With r2SCAN+rVV10, we obtain for Pnma YScO3(001) on Im-3m Ta(110) (remark: this method missed its lab check) a high-frequency relative permittivity ε_∞ of the film normal to the interface of 4.44.

Calculations on the La2SiO5(010)/Ir(111) interface with r2SCAN+rVV10 (remark: this method missed its lab check) yield a high-frequency relative permittivity ε_∞ of the film normal to the interface of 3.66.